DFT results

Calculations on C66H34 glass (1.743 g/cm3) with r²SCAN+rVV10 (remark: a learned potential made the glass; this method failed its lab check; its conductivities tend to be low) yield a Allen-Feldman thermal conductivity (100 K) of 0.344 W/(m K), a Allen-Feldman thermal conductivity (150 K) of 0.535 W/(m K), a Allen-Feldman thermal conductivity (200 K) of 0.703 W/(m K), a Allen-Feldman thermal conductivity (250 K) of 0.848 W/(m K), a Allen-Feldman thermal conductivity (400 K) of 1.15 W/(m K) and a Allen-Feldman thermal conductivity (500 K) of 1.28 W/(m K). With GGA-PBEsol, we obtain for NiMoO3 (#148) ((0001)-plane biaxial strain: +2%, cell clamped out of plane) a lowest optical phonon at the zone centre (negative if imaginary) of -128.7 cm⁻¹. With r²SCAN+rVV10, we obtain for tetragonal Na2HgO2(001) deposited on cubic Sc4C3(100) a work of separation of 1.56 J/m², a shortest distance across of 1.80 Å and an interface dipole of 0.0996 eV. As measured, MgSiO3 (Pbca) has a formation enthalpy of -1546 kJ/mol (orthoenstatite, 298 K). With r²SCAN, we obtain for orthoenstatite magnesium metasilicate an energy of formation of -3.1 eV per atom. Calculations on La18.18Hf18.18O63.64 glass (at.%) with r²SCAN (remark: a learned potential made the glass) yield a static dielectric constant of 21.95 and an electronic dielectric constant of 4.19. With r²SCAN, we obtain for Ti6RhAs2 (P-62m) a resistivity times mean free path along worst axis of 29.7 ×10⁻¹⁶ Ω m². Calculations on VSi2 on Si(001), with segregated Y with r²SCAN yield an interface energy of 1.28 J/m². With r²SCAN, we obtain for ScTa4Ru5 (#123) a unscreened plasma energy of free electrons of 4.33 eV, a least unscreened plasma energy over polarisations of 2.68 eV, a lowest plasmon of 15.75 eV, a sunlight absorbed by an opaque piece of 44 %, a daylight through a 10 nm film of 20 % and a width of hyperbolic range of 0.00 eV. Calculations on Cs2NaBi (#194) (calculated at 300 K) with r²SCAN+rVV10 yield a lattice thermal conductivity (a) of 0.66 W/(m K), a lattice thermal conductivity (b) of 0.66 W/(m K) and a lattice thermal conductivity (c) of 0.63 W/(m K). With GGA-PBEsol, we obtain for Cd4GeSiO8 (#10) an energy of formation of -1.6 eV per atom. With GW (G0W0 from r²SCAN), we obtain for Rb3(CO3)F (#167) a calculated least direct gap of 7.08 eV, a quasiparticle weight at valence top of 0.80, a quasiparticle weight at conduction bottom of 0.89, a calculated band gap with spin-orbit coupling of 7.08 eV and a calculated least direct gap with spin-orbit coupling of 7.08 eV. Calculations on bismuthinite (Bi2S3) (Pnma) with rev-vdW-DF2 yield a hole mass (harmonic mean over directions) of 1.643 m_e. With r²SCAN, we obtain for LiAcCd2O4 (Cmcm) an electrons per atom (filled shells, O 2p) of 5.1 and a band centre from the valence band top (filled shells, O 2p) of -1.85 eV. With r²SCAN, we obtain for VRhGa (#194) a field gradient Vzz (V) of -1.96 ×10²¹ V/m², a field gradient's asymmetry (V) of 0.00, a quadrupole coupling size (V) of 2.47 MHz, a highest NQR line (V) of 0.528 MHz, a field gradient Vzz (Rh) of 3.76 ×10²¹ V/m² and a field gradient's asymmetry (Rh) of 0.00. Calculations on TiPdPt14 (P4/mmm) with r²SCAN yield a reflectance (450 nm) of 71 %, a reflectance (550 nm) of 75 %, a reflectance (633 nm) of 75 % and a reflectance (650 nm) of 75 %. With r²SCAN, we obtain for BaCu2Sn (#194) a quadrupole coupling size (Cu) of 32.3 MHz and a highest NQR line (Cu) of 16.1 MHz. With r²SCAN, we obtain for Pd4PtZnI (P4/mmm) (face: (0 0 1)) a mean surface energy of the equilibrium shape of 0.68 J/m², a share of the equilibrium shape on its main form of face of 51 %, a flatness of the equilibrium shape of 2.39, an elongation of the equilibrium shape of 1, a sphericity of the equilibrium shape of 0.80 and a formation energy of a 5 nm particle of -0.059 eV per atom. With r²SCAN+rVV10, we obtain for CaLa2Se4 (#63) a mean electron mass of 0.75 electron masses. With r²SCAN+U shifted to the HSE06 gap, we obtain for Na3MnIn3O8 (#166) a refractive index at 589 nm (across c) of 2.05 and a refractive index at 589 nm (along c) of 1.88. With HSE, we obtain for TaMo8 (#139) (at a pressure of 4.5 GPa) a lowest optical phonon at the zone centre (negative if imaginary) of 134.3 cm⁻¹. Calculations on the Nb_Al defect in sapphire (aluminum(III) oxide) with DD-RSH-CAM yield a zero phonon line (electron capture at charge +2) of 5.67 eV, a relaxation energy (electron capture at charge +2) of 1.24 eV, a mean phonon energy (electron capture at charge +2) of 104 meV, a lower bound on the Huang Rhys factor (electron capture at charge +2) of 12.0, a classical barrier to nonradiative capture (electron capture at charge +2) of 3.94 eV and an emission peak if radiative (electron capture at charge +2) of 4.43 eV. Calculations on MgNb4VO12 (#1) with r²SCAN+U yield an elastic constant (C44) of 46.9 GPa, an elastic constant (C55) of 52.4 GPa, an elastic constant (C66) of 80.2 GPa, an elastic constant (C14) of 16.8 GPa, an elastic constant (C15) of 1.3 GPa and an elastic constant (C16) of -1.6 GPa. Experiment gives WO3 (P21/c) a smallest direct gap of 3.5 eV (direct optical gap, photoelectrochemical) and a band gap of 2.7 eV (n-type). With GW (G0W0 from r²SCAN), we obtain for tungstia (WO3) (#185) a calculated least direct gap of 3.61 eV, a quasiparticle weight at valence top of 0.73, a quasiparticle weight at conduction bottom of 0.79, a calculated band gap with spin-orbit coupling of 3.45 eV and a calculated least direct gap with spin-orbit coupling of 3.47 eV. Calculations on Bi2SbSe4 (#12) with r²SCAN+rVV10 (remark: metallic, and in good metals electrons carry most of the heat) yield a bulk over shear modulus of 4.21, a longitudinal sound speed of 2.83 km/s, a transverse sound speed of 1.20 km/s, a mean sound speed of 1.36 km/s, a Debye temperature of 130 K and a minimum lattice thermal conductivity of 0.30 W/(m K). With HSE, we obtain for PbMo4Re2Se2S6 (#2) a calculated least direct gap of 1.66 eV. Calculations on Fe2Co2Ge (R-3m) with r²SCAN yield a largest atomic moment of 2.85 μB, a magnetisation of 1.73 T, a size of the spin polarisation at Fermi level of 25 % and a lead of parallel spins over the best other order of 134 meV per magnetic atom. With r²SCAN+rVV10, we obtain for the (211) surface of In2GeS (I-42d) a surface energy of 0.7 J/m². With r²SCAN+rVV10, we obtain for BiSbO3 (R-3) a hole mass (in the ab plane) of 1.0 m_e and a hole mass (along c) of 2.4 m_e. With HSE, we obtain for Nb2MnRu (Fm-3m) a lowest optical phonon at the zone centre (negative if imaginary) of 188.8 cm⁻¹. Calculations on Zn2BeWN4 (#31) with r²SCAN yield a distance to the next valence band of 0.00 eV. Calculations on K substituting for Sr in SrV2O6 (C2/m) (1 in 6) with DD-PBE0 yield a calculated widest gap near the Fermi level of 3.262 eV, a net spin moment of the cell of 1 μB and a largest spin moment on one atom of 0.242 μB. With WC, we obtain for Mg2HfTiN4 (P2/m) (remark: doubtful: it includes the strain energy of another functional's geometry) an energy of formation of -1.8 eV per atom.